Calculated properties

According to r2SCAN+rVV10 shifted to the HSE06 gap, Ba3SSe2 [Immm] has a long-wavelength refractive index of 2.16, a high-frequency dielectric constant ε_∞ of 4.66, a n at 589 nm of 2.28, a static electronic birefringence of 0.001, a birefringence value (Δn) at λ = 589 nm of 0.002 and an Abbe no. of 12.